DFT results

monoclinic Pt6Ba2SiSb (space group C2/m)
functional: DFT (r2SCAN)
mean imaginary part of the interband dielectric function from 800 to 2500 nm: 28

MAB phase AlMn2B2
functional: DFT (r2SCAN)
mean imaginary part of the interband dielectric function from 800 to 2500 nm: 27